DFT results

Crystal & Space group & Method & Remark & Result \\
\hline
AuCsClF$_2$ & C2/m & PET-MAD-S 1.6 (machine-learned potential) & - & cell volume (Z = 4) 539.1 Å³; volume per atom 26.95 Å³ \\
K2Pb2O3 & I213 & r²SCAN & - & cell volume V 602.8 Å³; number of atoms in the cell 28 \\
AlAu$_2$MgCa & I$\bar{4}$m2 & r²SCAN & - & cell volume V 211.7 Å³; number of formula units Z 2 \\
Nb$_4$Ta$_3$ & I4/mmm & HSEsol & - & cell volume V (Z = 2) 245.5 Å³ \\
VTaN$_2$ & P$\bar{6}$ & MACE-MPA-0 (machine-learned potential) & - & unit cell volume (12 atoms) 120.3 Å³ \\
Co$_3$Ti$_2$Sc & P4/mmm & HISS & - & unit cell volume (6 atoms) 80.82 Å³ \\
Ni$_2$NF & P$\bar{4}$m2 & PBEsol & - & volume of the conventional unit cell 40.20 Å³; number of atoms in the cell 4 \\
CuBaF$_4$ & Cmc2$_1$ & LDA & doubtful: this method may have relaxed the cell to another structure than the given one & unit-cell volume (24 atoms) 315.9 Å³; volume per atom 13.16 Å³ \\